Calculated properties

spinel ZnSc2Te4 by r2SCAN+rVV10 -> E above hull 17 meV atom⁻¹, cohesive energy per atom 4.04 eV/atom, N(E_F) 0.03 per eV per atom, bare Sommerfeld coefficient 0.56 mJ/(mol K²), calculated density 5.34 g/cc, formation energy per atom including spin-orbit coupling -1.157 eV/atom
HfZr2Rh2CuAl3 (space group Amm2) by r2SCAN -> E above hull 9 meV atom⁻¹, cohesive energy per atom 5.58 eV/atom, N(E_F) 0.28 per eV per atom, bare Sommerfeld coefficient 5.94 mJ/(mol K²), calculated density 7.80 g/cc, formation energy per atom including spin-orbit coupling -0.770 eV/atom